Rb3La3HfS8 (space group R-3m) by r²SCAN+rVV10 -> volume of the conventional unit cell (hexagonal axes, Z = 3) 1384 Å³
LaRuAuGa2 (space group P4/nmm) by optPBE-vdW -> cell volume V 206.6 Å³, number of atoms in the cell 10
AgBSe2 (space group I-42d) by r2SCAN meta-GGA -> cell volume (16 atoms) 305.8 Å³, volume per atom 19.11 Å³
zincblende BeTe by r²SCAN+rVV10 -> unit cell volume (Z = 4) 180.1 Å³
CaSbO2Cl (space group P21/m) by r²SCAN+rVV10 -> unit cell volume 187.1 Å³, number of formula units Z 2
AuCu3-type UAl3 by LAK -> volume of the conventional unit cell 80.24 Å³, number of atoms in the cell 4, volume per atom 20.06 Å³
Mg3Cd2N (space group P-3m1) by r2SCAN meta-GGA -> unit-cell volume 108.7 Å³, number of formula units Z 1
Ru2GeAl (space group P4/mmm) by PET-OMat-S (machine-learned potential) -> volume of the conventional unit cell 54.75 Å³, number of formula units Z 1